α-AlNaO2 by LAK → conventional cell volume (hexagonal axes, Z = 3) 112.8 Å³, volume per atom 9.401 Å³
ZnBaF2Cl2 (R-3m) by SevenNet-l3i5 (machine-learned potential) → cell volume V (hexagonal axes, 18 atoms) 443.9 Å³
MgZnO2 (P63mc) by PET-OMAD-S+D3(BJ) (machine-learned potential) → unit cell volume 93.07 Å³, number of atoms in the cell 8
YSr2F8 (P-1) by r2SCAN → volume of the conventional unit cell (Z = 2) 302.1 Å³, volume per atom 13.73 Å³
LaSeO (Cmce) by r²SCAN+D3(BJ)-ATM → volume of the conventional unit cell (Z = 8) 499.0 Å³
In2O (Pn-3m) by optB88-vdW → conventional cell volume 143.1 Å³, number of atoms in the cell 6, volume per atom 23.85 Å³
ZrTiO4 (I-4m2) by MS-PBEl → unit cell volume 157.4 Å³, number of atoms in the cell 12, volume per atom 13.12 Å³
VSb (Cmcm) by PBEsol → volume of the conventional unit cell 158.6 Å³, number of atoms in the cell 8
Al2NiS4 (C2/m) by PET-OMat-S (machine-learned potential) (remark: not the ground state) → unit cell volume (14 atoms) 234.5 Å³, volume per atom 16.75 Å³
In5Sc3 (Cmmm) by MACE-MPA-0 (machine-learned potential) → unit cell volume (16 atoms) 370.0 Å³, volume per atom 23.13 Å³
B4N3Sb (P-6m2) by r²SCAN+D3(BJ) → conventional cell volume (Z = 1) 102.6 Å³, volume per atom 12.83 Å³
Sn2Ga4Cu3Ni8Ge2 (P1) by r2SCAN → volume of the conventional unit cell (Z = 1) 261.6 Å³, volume per atom 13.77 Å³
SrPb3O4 (Pm-3m) by HSE06 → cell volume V 140.3 Å³, number of formula units Z 1, volume per atom 17.54 Å³
VNi3Se3S (R3m) by r2SCAN → conventional cell volume (hexagonal axes, 24 atoms) 468.2 Å³, volume per atom 19.51 Å³
Be3Cd4S6Se (R3m) by PBEsol → unit cell volume (hexagonal axes) 856.7 Å³, number of atoms in the cell 42, volume per atom 20.40 Å³
CdHgZn8S2Te8 (Cm) by PBEsol → cell volume 1094 Å³, number of formula units Z 2, volume per atom 27.35 Å³
Cd2SrSb2 (P-3m1) by PBEsol → unit cell volume 148.0 Å³, number of atoms in the cell 5
Ga4N2PSb (Amm2) by PBEsol → unit cell volume 272.9 Å³, number of formula units Z 2
SnGe2Pb2 (Imm2) by r2SCAN → volume of the unit cell (Z = 4) 650.2 Å³, volume per atom 32.51 Å³
Tl3VO4 (Imm2) by r2SCAN → volume of the unit cell (Z = 2) 314.7 Å³, volume per atom 19.67 Å³
AuAgNa2F8 (Fmmm) by r2SCAN → volume of the unit cell (48 atoms) 645.4 Å³
LiAsTe2 (R-3m) by r²SCAN+rVV10 → volume of the unit cell (hexagonal axes, 12 atoms) 304.1 Å³, volume per atom 25.34 Å³
B2 YZn by PET-OMat-S (machine-learned potential) → volume of the unit cell (Z = 1) 45.84 Å³
CeSiO4 (I41/amd) by SevenNet-l3i5 (machine-learned potential) → cell volume (Z = 4) 312.5 Å³